Simulation summary

Sn2GeZnO4 [#6] by r²SCAN+rVV10 => E_f -1.3 eV/atom
Ba(IO3)2 (barium iodate) [#15] by r²SCAN => E_f -1.1 eV/atom; vs measured: formation enthalpy -997.5 kJ/mol (298 K)
GaCeRbS4 [#11] by r²SCAN+rVV10 => E_f -1.5 eV/atom
CuSeO4·H2O [#2] by r²SCAN+U => E_f -0.9 eV/atom